Simulation summary

- Zn3InAlO6 (R3m): SevenNet-l3i5 (machine-learned potential) volume of the conventional unit cell (hexagonal axes, 33 atoms) 394.3 Å³
- GaB3N3As (P3m1): GGA-PBEsol unit cell volume 72.82 Å³, number of atoms in the cell 8, volume per atom 9.102 Å³
- AlMo$_7$ (P4/mmm): r²SCAN+D3(BJ)+SOC volume of the unit cell 122.3 Å³, number of formula units Z 1
- YMgSiO4F (C2/c): r²SCAN+rVV10 volume of the conventional unit cell (32 atoms) 354.9 Å³